Calculated properties

compound	symmetry	theory	remark	result
Nd4Ga2O9	P21/c	r2SCAN	4f levels left out	gap slope with pressure 25.6 meV/GPa; theoretical gap slope with log volume -3.17 eV; theoretical least direct gap slope with log volume -3.17 eV; hydrostatic bulk modulus 124 GPa
Pd4AuS	C2/c	r2SCAN	-	reflectance (450 nm) 52 %; reflectance (550 nm) 56 %; reflectance (633 nm) 56 %; reflectance (650 nm) 56 %
MgCdTe2	Pmn21	r2SCAN and r2SCAN+rVV10	signs depend on the cell's orientation	electrons' part of the Pockels coefficient (r33) -3.52 pm/V; electrons' part of the Pockels coefficient (r13) 1.59 pm/V; electrons' part of the Pockels coefficient (r51) 1.58 pm/V; electrons' part of the Pockels coefficient (r23) 1.43 pm/V; electrons' part of the Pockels coefficient (r42) 1.40 pm/V
MgSn2O3	Pnma	r2SCAN	-	vibrational free energy (50 K) 54 meV/atom; vibrational free energy (100 K) 52 meV/atom; vibrational free energy (200 K) 40 meV/atom; vibrational free energy (298 K) 20 meV/atom; vibrational free energy (600 K) -81 meV/atom; vibrational free energy (1000 K) -272 meV/atom
Zr5Al	Cmmm	r2SCAN	-	shear modulus 37 GPa; Young's modulus 99 GPa
CsAgCeBr6	P-31c	r2SCAN+rVV10	-	field gradient Vzz (Cs) -6.10 ×10²¹ V/m²; field gradient's asymmetry (Cs) 0.00; quadrupole coupling size (Cs) 0.506 MHz; highest NQR line (Cs) 0.108 MHz; field gradient Vzz (Ag) 0.54 ×10²¹ V/m²; field gradient's asymmetry (Ag) 0.00
Na3Pb2US6	C2/m	r2SCAN shifted to the HSE06 gap	-	theoretical onset above band gap 0.17 eV; onset of direct absorption at 10 per μm 3.04 eV; direct absorption at 589 nm 0.00 per μm; efficiency of an ideal solar cell 0.5 μm thick by direct absorption 13.5 %
TlCo3O6	C2/m	r2SCAN+U	-	shear modulus 68.9 GPa; Young's modulus 177 GPa; Poisson ratio 0.29; density 7.16 g/cm³; hydrostatic bulk modulus 136 GPa; universal anisotropy index 2.0
K2TiW3O12	R-3m	r2SCAN	-	electron effective mass 1.40 electron masses
SrCuSeF	P4/nmm	r2SCAN	-	bulk over shear modulus 2.33; longitudinal sound speed 4.28 km/s; transverse sound speed 2.24 km/s; mean sound speed 2.50 km/s; Debye temperature 284 K; minimum lattice thermal conductivity 0.71 W/(m K)
Ho(CH3ON)2(HCO2)3	C2	r2SCAN	-	electron Frohlich coupling 12.0; hole Frohlich coupling 8.97; mean longitudinal polar phonon 45 meV
La4SnBi2Te	I-4m2	r2SCAN+rVV10	-	interband ε2 (0.5 eV) 29; interband ε2 (0.75 eV) 16; interband ε2 (1 eV) 13; interband ε2 (1.25 eV) 12; interband ε2 (1.5 eV) 11; interband ε2 (2 eV) 10